Computed values

r2SCAN+rVV10 predicts that the tetragonal Sr2ZnN2(001)/tetragonal WO3(001) interface has a work of separation of 1.11 J m-2, a shortest nearest-neighbor distance across the interface of 2.54 angstrom and an interfacial dipole of -4.68 eV.

r2SCAN+rVV10 gives the cubic CrN(100)/tetragonal Hg2GeSe4(001) interface a work of separation of 0.715 J m-2, a shortest nearest-neighbor distance across the interface of 2.49 angstrom and an interfacial dipole of -0.554 eV.

r2SCAN+rVV10 predicts that C2/c NdNbO4(010) on P42/mnm TiO2(100) has a work of separation of 0.647 J m-2, a shortest nearest-neighbor distance across the interface of 1.96 angstrom and an interfacial dipole of -0.684 eV.

r2SCAN+rVV10 gives the cubic GeTe(110)/γ-Sr2GeSe4(100) interface, fit 2 a work of separation of 0.509 J m-2, a shortest nearest-neighbor distance across the interface of 2.57 angstrom and an interfacial dipole of 1.30 eV.

r2SCAN+rVV10 gives the α-Tl(10-10)/orthorhombic Rh2O3(010) interface (remark: this method failed a lab check: work of separation) a work of separation of 1.92 J m-2.

r2SCAN+rVV10 predicts that the face-centered cubic Pt(110)/tetragonal SrAu2O4(110) interface (remark: this method failed a lab check: work of separation) has a work of separation of 2.43 J m-2.

r2SCAN+rVV10 predicts that the orthorhombic Y4C5(010)/monoclinic V2O5(001) interface (remark: this method failed a lab check: work of separation) has a work of separation of 4.19 J m-2.

r2SCAN+rVV10 gives the ε-Ni3N(0001)/cubic CsPbCl3(100) interface (remark: this method failed a lab check: work of separation) a work of separation of 1.11 J m-2.

r2SCAN+rVV10 gives the tetragonal Ga2AsP(112) [zincblende (110)]/tetragonal InGaSb2(100) [zincblende (110)] interface a work of separation of 0.69 J m-2, a shortest nearest-neighbor distance across the interface of 2.56 angstrom and an interfacial dipole of 0.33 eV.

r2SCAN+rVV10 gives Pm-3m ZrIr3(111) on C2/c Nb2O5(100) (remark: this method failed a lab check: work of separation) a work of separation of 1.98 J m-2.

r2SCAN+rVV10 predicts that the bct In(001)/cubic ThN(100) interface has a work of separation of 1.46 J m-2, a shortest nearest-neighbor distance across the interface of 3.02 angstrom and a ΔΦ (film relative to the substrate) of 1.50 eV.

r2SCAN+rVV10 gives the orthorhombic BaCl2(100)/orthorhombic PbCl2(100) interface, fit 2 a work of separation of 0.816 J m-2, a shortest nearest-neighbor distance across the interface of 3.07 angstrom and an interfacial dipole of -0.529 eV.

r2SCAN+rVV10 predicts that the tetragonal TeO2(100)/monoclinic Te2O5(100) interface has a work of separation of 0.967 J m-2, a shortest nearest-neighbor distance across the interface of 1.94 angstrom and an interfacial dipole of -1.85 eV.

r2SCAN+rVV10 gives the tetragonal BaSrTi2O6(110) [perovskite (100)]/orthorhombic Rb2Se3(010) interface a work of separation of 0.79 J m-2 and a shortest nearest-neighbor distance across the interface of 2.72 angstrom.

r2SCAN+rVV10 predicts that the cubic Mo3Ge(111)/antifluorite Rh2P(111) interface has a work of separation of 4.08 J m-2, a shortest nearest-neighbor distance across the interface of 2.43 angstrom and a ΔΦ (film relative to the substrate) of -0.54 eV.

r2SCAN+rVV10 gives the TiO2(110) (P42/mnm)/monoclinic Ta2O5(110) interface a work of separation of 0.827 J m-2, a shortest nearest-neighbor distance across the interface of 1.76 angstrom and an interfacial dipole of -0.141 eV.

r2SCAN+rVV10 predicts that the hexagonal Sr(10-11)/tetragonal Si3Ge(210) [diamond structure (310)] interface (remark: this method failed a lab check: work of separation) has a work of separation of 2.16 J m-2.

r2SCAN+rVV10 gives the cubic BeS(100)/tetragonal PtS(101) interface a work of separation of 0.71 J m-2, a shortest nearest-neighbor distance across the interface of 2.11 angstrom and an interfacial dipole of 0.07 eV.

r2SCAN+rVV10 predicts that the orthorhombic HfSi2(021)/cubic TiN(100) interface has a work of separation of 1.41 J m-2, a shortest nearest-neighbor distance across the interface of 1.88 angstrom and a ΔΦ (film relative to the substrate) of 2.08 eV.

r2SCAN+rVV10 predicts that the tetragonal Sn(100)/hexagonal ZrB2(10-11) interface has a work of separation of 1.89 J m-2, a shortest nearest-neighbor distance across the interface of 2.31 angstrom and a ΔΦ (film relative to the substrate) of -0.0421 eV.

r2SCAN+rVV10 gives the GaSe(0001) (P63/mmc)/tetragonal AlInP2(112) [zincblende (110)] interface a work of separation of 0.22 J m-2, a shortest nearest-neighbor distance across the interface of 3.53 angstrom and an interfacial dipole of -0.09 eV.

r2SCAN+rVV10 gives P4/nmm LaOF(001) on Pnma SrSnO3(010) a work of separation of 2.10 J m-2, a shortest nearest-neighbor distance across the interface of 2.02 angstrom and an interfacial dipole of 1.47 eV.

r2SCAN+rVV10 gives P-3m1 CaMg2Sb2(0001) on P-3m1 SrMg2Bi2(0001), fit 2 a work of separation of 1.28 J m-2, a shortest nearest-neighbor distance across the interface of 2.88 angstrom and an interfacial dipole of 0.0734 eV.

r2SCAN+rVV10 gives the cubic CoAl2O4(100)/tetragonal Cu2ZnGeSe4(001) interface a work of separation of 1.04 J m-2, a shortest nearest-neighbor distance across the interface of 1.89 angstrom and an interfacial dipole of 1.20 eV.

r2SCAN+rVV10 predicts that Fm-3m Rb2Te(111) on P-3m1 SrZn2P2(0001), fit 2 has a work of separation of 0.334 J m-2, a shortest nearest-neighbor distance across the interface of 2.93 angstrom and an interfacial dipole of -2.25 eV.

r2SCAN+rVV10 predicts that the trigonal MgO2H2(0001)/trigonal SrMg2Bi2(0001) interface has a work of separation of 0.539 J m-2, a shortest nearest-neighbor distance across the interface of 2.14 angstrom and an interfacial dipole of -2.98 eV.

r2SCAN+rVV10 predicts that Pbam Y4C5(010) on Fm-3m Mg2Sn(110) (remark: this method failed a lab check: work of separation) has a work of separation of 1.63 J m-2.

r2SCAN+rVV10 gives the cubic KCl(110)/pyrochlore-type La2Zr2O7(110) interface a work of separation of 0.472 J m-2, a shortest nearest-neighbor distance across the interface of 2.59 angstrom and an interfacial dipole of -0.175 eV.

r2SCAN+rVV10 predicts that C2/m Nb6C5(11-1) on F-43m InP(110) (remark: this method failed a lab check: work of separation) has a work of separation of 2.23 J m-2.

r2SCAN+rVV10 predicts that the hexagonal Si3N4(10-10)/orthorhombic Bi2S3(100) interface has a work of separation of 0.91 J m-2, a shortest nearest-neighbor distance across the interface of 1.69 angstrom and an interfacial dipole of 1.88 eV.

r2SCAN+rVV10 gives the cubic CuCl(100)/tetragonal ZnSiAs2(100) interface, fit 3 a work of separation of 0.94 J m-2, a distance between the closest film and substrate atoms of 2.23 angstrom and an interfacial dipole of -0.31 eV.

r2SCAN+rVV10 gives the rhombohedral KTbS2(0001)/zircon-type TbAsO4(100) interface a work of separation of 0.211 J m-2, a shortest nearest-neighbor distance across the interface of 2.79 angstrom and an interfacial dipole of -0.989 eV.